Computed values

- NaCmMo2O8 (I-4): hybrid DFT (HSE06) computed band gap 4.66 eV